DFT results

TaNbSiTe4 (space group P21) / r²SCAN+rVV10 / net magnetization 0.00 μB/atom
iron cobalt boride FeCo₃B₂ (space group Fmm2, No. 42) / r2SCAN / net magnetization 1.10 μB/atom